According to DFT-PBEsol, TaOsP (Pnma) has a conventional cell volume of 168.3 Å³ and a number of atoms in the cell of 12. According to DFT-PBEsol, CdHgZn2Se2Te2 (Pmm2, #25) has a conventional cell volume of 225.0 Å³, a number of formula units Z of 1 and a volume per atom of 28.12 Å³. According to mBEEF, InMnVBr6 (P312, #149) has a conventional cell volume (9 atoms) of 272.2 Å³. At the PET-MAD-S 1.6 (machine-learned potential) level, Cd7S2Te5 (R3m) shows a conventional cell volume (hexagonal axes, Z = 3) of 1353 Å³.